DFT results

rhombohedral ordered SbIn0.5Ga0.5S3 [R3] was studied in revTPSS, where its formation energy equals -0.4 eV per atom.

rhombohedral radium platinum chloride RaPtCl6 [R-3m] was studied in r2SCAN, where its volume equals 27 Å³ per atom.

Germanium hopping between interstitial positions in trigonal GeSb4Te7 (ion charge: 2, path: the easiest) was studied in r²SCAN+rVV10 on a learned potential's paths, where its migration barrier equals 0.91 eV.

Within r²SCAN+rVV10, monoclinic C20H22O4 [C2] is found to have an energy above hull of 205 meV/atom, a cohesive energy of 4.89 eV/atom and a density of 1.34 g/cm³.

Within r2SCAN, orthorhombic Li-Rh-Zn compound Li3Rh2Zn [Fddd] is found to have an absorption of a small sphere in water (400 to 700 nm) of 15 μm²/μm³ and an absorption of a small sphere in water (700 to 1350 nm) of 4.8 μm²/μm³.

triclinic silver bromide AgBr7 [P-1] was studied in r²SCAN+rVV10, where its nearest neighbours (Br–Br) equals 2.43 Å and its nearest neighbours (Ag–Br) equals 2.59 Å.

Within r2SCAN, monoclinic ordered Rb0.5Li0.5NdMo2O8 [C2/c] is found to have a quadrupole coupling size (Li) of 0.149 MHz and a highest NQR line (Li) of 0.077 MHz.

BaCu2As4 [Fddd] was studied in r2SCAN, where its field gradient Vzz (Ba) equals 8.42 ×10²¹ V/m², its field gradient's asymmetry (Ba) equals 0.03, its quadrupole coupling size (Ba) equals 48.0 MHz, its highest NQR line (Ba) equals 24.0 MHz, its field gradient Vzz (Cu) equals 1.82 ×10²¹ V/m² and its field gradient's asymmetry (Cu) equals 0.05.

Within r2SCAN, orthorhombic Sc2SbSe [Pnma] is found to have an interband ε2 (3 eV) of 10 and an interband ε2 (5 eV) of 9.0.

Within r2SCAN, tetragonal ordered ZnSn0.5Si0.5As2 [I-4] (absolute temperature 300 K) is found to have a lattice thermal conductivity within one 100 nm grain (a) of 6.3 W/(m K), a lattice thermal conductivity within one 100 nm grain (b) of 6.3 W/(m K) and a lattice thermal conductivity within one 100 nm grain (c) of 5.2 W/(m K).

SiF4 [I-43m] (at 4 GPa) was studied in rVV10, where its lowest optical phonon at the zone centre (negative if imaginary) equals 182.3 cm⁻¹.

monoclinic Mn-Fe-Ga compound Mn4Fe2Ga3 (100) [C2/m] was studied in r2SCAN, where its work function equals 4.2 eV.